1. Sc2AlIn3Se6 (Cm): BEEF-vdW (remark: doubtful: the cells may differ in a second way, such as a distortion that only some of them made, so their differences needn't come from the stated change) formation energy referenced to the R3m phases of ScInSe2 and AlInSe2 17.06 meV atom⁻¹